Computed values

Crystal, Symmetry, Functional, Result
Ru5 Ta2 W1, Fmm2, SG4, cell volume V 470.9 Å³; number of formula units Z 4
Ga3 Y1, Pm3̄m, PET-OMat-S (machine-learned potential), cell volume V 79.11 Å³; number of atoms in the cell 4; volume per atom 19.78 Å³
Bi1 Cl6 K2 Li1, R3, HISS, "cell volume V (hexagonal axes, Z = 3) 834.4 Å³; volume per atom 27.81 Å³"
TlRhF3, Pm-3m, r²SCAN, cell volume V (Z = 1) 76.70 Å³